DFT (r2SCAN) predicts that tetragonal NbW$_{2}$Pt$_{3}$ in No. 123 (remark: doubtful) has an unscreened plasma frequency along c of 5.129 eV and a ρ$_{0λ}$ along c of 12.00 10⁻¹⁶ Ω m².
DFT (PBEsol) gives tetragonal Nb$_{3}$Cu$_{2}$ in No. 139 (remark: doubtful) an unscreened plasma frequency along c of 4.539 eV.